Computed values

trigonal Mg4Bi2O9 (P-3c1, no. 165), neutral Bi vacancy, Bi-rich | r²SCAN | unrelaxed formation energy: 10.75 eV | change of net moment: 1 μB
cubic GaZrPd2 (Fm-3m, no. 225), neutral Zr vacancy, Zr-rich | r²SCAN (remark: Another defect let the crystal relax to a form that is 8 meV per atom lower, so the crystal may be unstable, though in a metal so small a gain may come from the sampling of k-points) | unrelaxed formation energy: 2.52 eV | change of net moment: 0.0 μB